Simulation summary

## ZnHg$_2$F$_6$ in R$\bar{3}$
HSE06 results
unit cell volume (hexagonal axes): 416.9 Å³
number of formula units Z: 3

## Hf$_3$Si$_2$C in Cmmm
r²SCAN results
unit cell volume: 188.2 Å³
number of atoms in the cell: 12

## antifluorite Mg2Ge in Fm-3m
TPSS results
unit cell volume (12 atoms): 260.1 Å³

## Ga5N2Sb3 in R3m
PET-OMat-S (machine-learned potential) results
unit cell volume (hexagonal axes): 661.3 Å³
number of formula units Z: 3

## Al3GaSb3Bi in Pmm2
PET-MAD-S 1.6 (machine-learned potential) results
unit cell volume (8 atoms): 240.5 Å³

## ZnCdMg$_2$S$_2$O$_2$ in Pm
MACE-MPA-0 (machine-learned potential) results
unit cell volume (8 atoms): 141.9 Å³

## AsTaO$_4$ in Cmmm
SevenNet-l3i5 (machine-learned potential) results
unit cell volume (Z = 2): 150.2 Å³

## ZrHf$_2$As in P4$_2$/n
r²SCAN results
unit cell volume (32 atoms): 645.8 Å³

## Ca$_3$SrBa$_2$As$_6$ in R32
HSE06 results
unit cell volume (hexagonal axes, Z = 3): 1103 Å³

## Sc11Ni4In9 in Cmmm
r²SCAN results
unit cell volume (48 atoms): 960.0 Å³

## Sn$_2$Ag in Fm$\bar{3}$m
HSEsol results
unit cell volume: 295.8 Å³
number of formula units Z: 4

## Mg4CdSe2Te3 in R3m
PET-OMat-S (machine-learned potential) results
unit cell volume (hexagonal axes, 30 atoms): 957.8 Å³
volume per atom: 31.93 Å³

## Al$_4$Ni$_2$Sc$_3$ in P$\bar{6}$
r²SCAN results
unit cell volume: 149.0 Å³
number of atoms in the cell: 9

## In$_2$TeSe in R3m
r²SCAN results
unit cell volume (hexagonal axes): 409.0 Å³
number of formula units Z: 3
volume per atom: 34.08 Å³

## Sn3Ge3N8 in R3
r²SCAN+rVV10 results
unit cell volume (hexagonal axes): 547.4 Å³
number of formula units Z: 3

## Al$_2$Cd$_4$CuIr in R3m
PBE results
unit cell volume (hexagonal axes): 480.4 Å³
number of formula units Z: 3

## ZnOHF in Pnma
r²SCAN+rVV10 results
unit cell volume (16 atoms): 146.4 Å³
volume per atom: 9.150 Å³

## Cs4Mg3Cl10 in I4/mmm
r²SCAN+rVV10 results
unit cell volume (Z = 2): 940.8 Å³

## RbTcH2Cl8 in P-1
r²SCAN+rVV10 results
unit cell volume: 297.4 Å³
number of atoms in the cell: 12

## cubic Y$_2$O$_3$ in Ia$\bar{3}$
r²SCAN results
unit cell volume: 1194 Å³
number of atoms in the cell: 80
volume per atom: 14.93 Å³

## SnTa in P6$_3$/mmc
rev-vdW-DF2 results
unit cell volume (Z = 2): 111.4 Å³

## RhLi$_2$As in F$\bar{4}$3m
r²SCAN results
unit cell volume (16 atoms): 207.7 Å³

## B2NP in Pmm2
GFN1-xTB (tight binding) results
remark: doubtful
unit cell volume: 94.27 Å³
number of atoms in the cell: 8

## ordered W$_{0.5}$Mo$_{1.5}$Nb in P4/mmm
PET-OMAD-S (machine-learned potential) results
unit cell volume (6 atoms): 96.14 Å³

## KCoHfF7 in Cmcm
PBE+U results
unit cell volume (40 atoms): 578.8 Å³
volume per atom: 14.47 Å³

## LaFAt$_2$ in R3m
LDA results
unit cell volume (hexagonal axes, 12 atoms): 376.1 Å³
volume per atom: 31.34 Å³

## B1 TiC
rSCAN results
unit cell volume (Z = 4): 80.73 Å³

## InRbS$_2$ in R$\bar{3}$m
LAK results
unit cell volume (hexagonal axes, 12 atoms): 311.9 Å³
volume per atom: 25.99 Å³

## ordered Si$_{0.5}$Sn$_{0.5}$ in I$\bar{4}$m2
PET-OMAD-S (machine-learned potential) results
unit cell volume: 84.36 Å³
number of atoms in the cell: 4

## EuB$_4$O$_7$ in C2
r²SCAN results
unit cell volume: 203.0 Å³
number of formula units Z: 2
volume per atom: 8.460 Å³

## ordered ZnS$_{0.5}$Se$_{0.5}$ in P$\bar{4}$m2
PET-OMat-S+D3(BJ) (machine-learned potential) results
unit cell volume (4 atoms): 84.08 Å³
volume per atom: 21.02 Å³

## CrBaS$_2$ in P4/nmm
r²SCAN results
unit cell volume (8 atoms): 194.8 Å³
volume per atom: 24.35 Å³